Computed values

Crystal  Symmetry  Case  Method  Remark  Defect formation energy at mid-gap [eV]
2H-MoTe2  -  antimony dopant on a tellurium site, optimal growth conditions for forming the defect  r2SCAN+rVV10 with HSE06 band edges  further charges may be stable  0.63
Ga2InTe3  C2/m  arsenic dopant on a tellurium site, 4i site at (0.16, 0, 0.69), under the growth conditions most favorable for the defect  r2SCAN+rVV10 with HSE06 band edges  -  0.46
chalcopyrite MgSiAs2  I-42d  Mg vacancy, in the growth that favours it most  r2SCAN with HSE06 band edges  -  1.68
wurtzite-derived Mg2PN3  -  copper interstitial, optimal growth conditions for forming the defect  r2SCAN with HSE06 band edges  -  4.94
Ag2Ga2TeSe3  C2  F on Se's site, site 4c at 0.25 0.23 0.29, in the growth that favours it most  r2SCAN+rVV10 with HSE06 band edges  -  1.50
3C-SiC  F-43m  lithium dopant on a silicon site, optimal growth conditions for forming the defect  r2SCAN with HSE06 band edges  further charges may be stable  5.04
BeCdSe2  Pna21  selenium vacancy, Wyckoff 4a (0.11, 0.15, 0.6), at the chemical potential limit that most favors the defect  r2SCAN with HSE06 band edges  -  1.63
AlICl6  P21  beryllium dopant on an aluminum site, equilibrated with the crystal's decomposition phases  r2SCAN+rVV10 with HSE06 band edges  further charges may be stable  0.18
GaAlTe3  Cc  Ga vacancy, in the growth that favours it most  r2SCAN+rVV10 with HSE06 band edges  -  1.25
alpha-GaGeTe  -  nitrogen dopant on a tellurium site, optimal growth conditions for forming the defect  r2SCAN+rVV10 with HSE06 band edges  -  1.54
CdYCsSe3  Cmcm  cesium vacancy, optimal growth conditions for forming the defect  r2SCAN+rVV10 with HSE06 band edges  further charges may be stable  0.32
NaAlSiO4  Pca21  Si on Al's site, site 4a at 0.03 0.94 0.75, in the growth that favours it most  r2SCAN with HSE06 band edges  further charges may be stable  -0.93
GaInO3  R-3  fluorine dopant on an oxygen site, optimal growth conditions for forming the defect  r2SCAN with HSE06 band edges  -  -1.25
ZrMg6O8  Fm-3m  aluminum dopant on a zirconium site, optimal growth conditions for forming the defect  r2SCAN with HSE06 band edges  further charges may be stable; The perfect crystal gains by a distortion that a defect or a carrier set off in another calculation, so it is probably unstable at 0 K, and these numbers are for the undistorted form; Its formation energy is below zero at every Fermi level, so either the crystal takes up this defect in bulk, or a competing phase that would limit it isn't listed  -1.98
diamond (C)  -  chlorine interstitial, optimal growth conditions for forming the defect  r2SCAN with HSE06 band edges  -  22.98
BaCa5Te6  C2/m  Ba on Ca's site, site 4g at 0 0.33 0, in the growth that favours it most  r2SCAN+rVV10 with HSE06 band edges  -  0.31
ordered BeSiAs1.5P0.5  C2  beryllium-on-silicon antisite defect, optimal growth conditions for forming the defect  r2SCAN with HSE06 band edges  further charges may be stable  0.58
SnCaF6  R-3  tin-on-calcium antisite defect, optimal growth conditions for forming the defect  r2SCAN with HSE06 band edges  further charges may be stable  -0.46
Al4C2SeS  I-4  N on Se's site, in the growth that favours it most  r2SCAN with HSE06 band edges  further charges may be stable  2.56
cubic Na2S  -  hydrogen interstitial, optimal growth conditions for forming the defect  r2SCAN with HSE06 band edges  -  1.48
Al2Ca2O5  Ima2  lanthanum dopant on a calcium site, optimal growth conditions for forming the defect  r2SCAN with HSE06 band edges  further charges may be stable  -0.28
LaAs2  P21/c  sulfur dopant on an arsenic site, Wyckoff position 4e (0.46, 0.15, 0.67), at the chemical potential limit most favorable to the defect  r2SCAN+rVV10 with HSE06 band edges  further charges may be stable  0.98
AgCaP  P-62m  lanthanum dopant on a calcium site, optimal growth conditions for forming the defect  r2SCAN with HSE06 band edges  -  0.79
SrBa2TeO6  R-3  strontium vacancy, optimal growth conditions for forming the defect  r2SCAN with HSE06 band edges  -  -0.23